Computed values

[HSE06] hafnium iodide (HfI4) (space group C2/c, no. 15), hafnium self-interstitial: (3+/4+) level relative to the valence band maximum = 0.39 eV, (3+/4+) level's depth below the conduction band minimum = 2.48 eV, (2+/3+) level relative to the valence band maximum = 0.87 eV, (2+/3+) level's depth below the conduction band minimum = 1.99 eV, (+/2+) level relative to the valence band maximum = 1.56 eV, (+/2+) level's depth below the conduction band minimum = 1.31 eV
[SG4] Zr2TiPd2Ni2As4 (space group P1, no. 1), selenium substituting for arsenic (7-fold site), 1 in 12: calculated HOMO-LUMO energy gap ΔE_HL = 0.000 eV
[r2SCAN] Mg2IrAl3 intermetallic (space group P63/mmc, no. 194): net spin moment = 0.00 μB per atom
[r2SCAN+U] strontium iron indium oxide (Sr2FeInO5) (space group Cmc21, no. 36): n-type DOS effective mass = 4.6 m0, effective DOS N_c (T = 300 K) = 2.4e+20 cm^-3, splitting between the lowest CB and the next like-spin CB = 0.00 eV, effective hole mass = 5.3 m0, valence-band density-of-states effective mass = 8.4 m0, valence band effective density of states N_v at room temperature = 6.1e+20 cm^-3
[SCAN] niobium chromium tin germanide (NbCr6Sn5Ge) (space group P-6m2, no. 187): mean density of states in a window of roughly ±0.4 eV centred on E_F = 0.977 states/eV per atom
[PBEsol] ScZr2Mg intermetallic (space group I-4m2, no. 119): mean density of states in a window of roughly ±0.2 eV centred on E_F = 1.169 states/eV per atom, ⟨v_F⟩ = 2.459 10⁵ m/s, isotropic shear modulus μ (Hill approximation) = 37.62 GPa, VRH Young's modulus = 96.42 GPa, C11 = 106.8 GPa, C12 = 55.86 GPa
[PBEsol] YScTaNbO8 (space group P2, no. 3), +3% uniaxial strain along [100]: calculated E_gap = 3.54 eV
[r2SCAN] gadolinium vanadium oxide (Gd3VO7) (space group C2221, no. 20): heat of formation = -3.39 eV/atom
[r2SCAN+rVV10] C (space group Fmmm, no. 69): C-site V_zz = 2.50 ×10²¹ V/m², (V_xx − V_yy)/V_zz at the C site = 0.00
[r2SCAN] lanthanum rhodium germanide (LaRhGe) (space group I41md, no. 109): ρλ figure of merit for c-axis transport = 37.28 10⁻¹⁶ Ω m²
[r2SCAN+rVV10] rubidium indium bromide (RbIn4Br5) (space group I4/m, no. 87): average Bader volume per Rb atom = 28.4 Å³, average Bader volume per In atom = 32.1 Å³, average Bader volume per Br atom = 40.9 Å³
[r2SCAN] Ni6BP2 (space group P-62m, no. 189): temperature coefficient of resistance (TCR) at room temperature = 0.39 % per K, electrical resistivity at 77 K = 1.6 uOhm cm, 8 nm wire resistivity at room temperature along the best of three axes = 31 uOhm cm, current-weighted carrier mean free path ℓ (300 K) = 16 nm, transport relaxation time τ_tr (Drude model, 300 K) = 28 fs, electronic thermal conductivity from the Wiedemann–Franz law at room temperature = 62 W/(m K)
[HSE06+BSE] ordered ZrSi0.5Ge0.5O4 (space group I-4m2, no. 119): binding energy E_b of the lowest-energy direct exciton = 0.989 eV, lowest bright exciton energy = 5.751 eV, threshold energy for strong absorption (10 per micrometer) = 5.643 eV, optical reflectance for 589 nm light = 11.33 %, 589 nm refractive index = 2.015
[r2SCAN] TlYCu2F8 (space group I422): net spin moment = 0.00 μB per atom
[r2SCAN+rVV10] Cs2AmO2Cl4 (space group C2/m, no. 12): heat of formation = -2.17 eV/atom
[r2SCAN] Cr2GeN (space group P63/mmc): mean density of states in a window of roughly ±0.2 eV centred on E_F = 0.487 states/eV per atom, spin polarization P close to the Fermi level = 10.44 %, largest atomic spin magnetic moment = 2.682 Bohr magnetons
[r2SCAN with HSE06 band edges] BaSi6ON8 (space group Imm2, no. 44), vacancy on the silicon sublattice, site 4d at 0 0.34 0.46, in the growth that favours it most: defect formation energy at mid-gap = 6.80 eV
[an independent-particle absorption spectrum (r2SCAN+U)] calcium manganese tungsten oxide (Ca2MnWO6) (space group P21/c, no. 14): photovoltaic efficiency limit for an absorber thickness of 100 nm = 10.1 %
[HSE06 + spin-orbit coupling] BaAl2Te4 (space group P4/nbm), electrons: Seebeck coefficient at room temperature and a carrier concentration of 1e+18 cm⁻³ = -340 μV K⁻¹, Seebeck coefficient at room temperature and a carrier concentration of 1e+19 cm⁻³ = -158 μV K⁻¹, Seebeck coefficient at room temperature and a carrier concentration of 1e+20 cm⁻³ = -58 μV K⁻¹
[PBEsol] ruthenium gold fluoride (RuAuF6) (space group R-3, no. 148) (remark: not the ground state): min. optical phonon freq. at Γ (imag. as negative) = 71.20 cm-1
[r2SCAN+rVV10] C11H7N (space group P21, no. 4): convex hull distance ΔE_hull = 208 meV/atom, atomisation energy per atom = 5.51 eV/atom, D_calc = 1.37 g/cm³
[r2SCAN] Ni2Au3Zn4 intermetallic (space group C2/m, no. 12): N(E_F) including spin-orbit coupling = 0.32 per eV per atom
[r2SCAN] Ba10Al3Ge7 (space group P63/mcm), (10-11) surface, ending in AlGe over Ba: outward relaxation of surface Al atoms relative to the slab center = -0.83 Å, outward relaxation of surface Ge atoms relative to the slab center = -0.59 Å
[r2SCAN] AgIn2S3I (space group Cm, no. 8): min. optical phonon freq. at Γ (imag. as negative) = 22.01 cm-1